DFT results

formula & symmetry & functional & remark & result \\
\hline
Ge2MnReO6 & Fm-3m & CHGNet 0.3.0 (machine-learned potential) & - & unit cell volume (Z = 4) 496.7 Å³ \\
Sn3N4 & P31c & AM05 & - & unit cell volume 477.0 Å³; number of formula units Z 4; volume per atom 17.04 Å³ \\
ordered Sn0.5Si1.5GeC & Pmm2 & PET-OMAD-S (machine-learned potential) & doubtful: it relaxed to a cell whose proportions differ from the given one's by over 8% & unit cell volume (8 atoms) 131.3 Å³ \\
Cs2NaAlH6 & Fm-3m & r²SCAN+rVV10 & - & unit cell volume (Z = 4) 620.0 Å³ \\
GdCuSi & P63/mmc & SOGGA & - & unit cell volume (Z = 2) 109.3 Å³; volume per atom 18.21 Å³ \\
LiCl & P42/mnm & r²SCAN & - & unit cell volume 170.2 Å³; number of atoms in the cell 8 \\
Pt5Pd3 & P4/mmm & r²SCAN & - & unit cell volume (Z = 1) 120.8 Å³; volume per atom 15.11 Å³ \\
K2NaAsBr2Cl4 & I4/mmm & MS-B86bl & - & unit cell volume (20 atoms) 633.1 Å³ \\
(NF4)(BrF4) & I-4 & r²SCAN+D4 & - & unit cell volume 330.4 Å³; number of atoms in the cell 20 \\
MgPt7 & Fm-3m & r²SCAN & - & unit cell volume 487.4 Å³; number of formula units Z 4 \\
Mg2Pb & Fm-3m & vdW-DF-cx & - & unit cell volume (12 atoms) 327.4 Å³ \\
Na2MgGeO4 & Pc & HSE06 & - & unit cell volume (Z = 2) 214.9 Å³; volume per atom 13.43 Å³ \\
Pb7SnSe8 & Fm-3m & r²SCAN-L & - & unit cell volume 1887 Å³; number of atoms in the cell 64 \\
Mg15GaTe16 & C2/m & r²SCAN & - & unit cell volume 4347 Å³; number of formula units Z 4 \\
GeO2 & I41/amd & PBEsol & - & unit cell volume (12 atoms) 126.2 Å³ \\
tetragonal Ta5Si3 & - & r²SCAN & - & unit cell volume 505.0 Å³; number of atoms in the cell 32; volume per atom 15.78 Å³ \\
Al3P2As & P3m1 & GFN1-xTB (tight binding) & - & unit cell volume (6 atoms) 128.7 Å³ \\
Al3CrO6 & R32 & PBE & - & unit cell volume (hexagonal axes) 541.8 Å³; number of formula units Z 6; volume per atom 9.030 Å³ \\
AgBi2F8 & C2/m & r²SCAN & - & unit cell volume 294.3 Å³; number of formula units Z 2; volume per atom 13.38 Å³ \\
PbCd2SSe2 & Cm & HSE06 & - & unit cell volume 370.7 Å³; number of formula units Z 2 \\
Ca3Ir2Al2 & Pbcm & r²SCAN & - & unit cell volume 629.7 Å³; number of formula units Z 4; volume per atom 22.49 Å³ \\
Eu4CdSTe4 & R3m & PET-OMat-S (machine-learned potential) & - & unit cell volume (hexagonal axes) 960.2 Å³; number of formula units Z 3 \\
rock-salt GaN & Fm-3m & BEEF-vdW & - & unit cell volume (Z = 4) 78.11 Å³; volume per atom 9.763 Å³ \\
KPdTlAs2 & Cmcm & r²SCAN+rVV10 & - & unit cell volume (Z = 4) 528.0 Å³ \\
Cu2TeBr6 & R-3 & r²SCAN+D3(BJ) & - & unit cell volume (hexagonal axes, 27 atoms) 755.6 Å³ \\
Ga2SiSe & I-42d & PET-OMAD-S (machine-learned potential) & - & unit cell volume (16 atoms) 365.9 Å³ \\
GaPO4 & C2 & r²SCAN & - & unit cell volume (36 atoms) 614.2 Å³ \\
Cs2CdGeTe4 & I-42m & PBEsol & - & unit cell volume 590.4 Å³; number of formula units Z 2 \\
CoPtNi & Imm2 & PBEsol & - & unit cell volume (Z = 2) 72.60 Å³ \\
MgHfIr2 & Fm-3m & optB88-vdW & - & unit cell volume 260.7 Å³; number of formula units Z 4 \\
In3AlGa2P3As3 & P31c & r²SCAN & - & unit cell volume 581.8 Å³; number of atoms in the cell 24 \\
AgIn & Pm-3m & TPSS & - & unit cell volume (Z = 1) 41.09 Å³ \\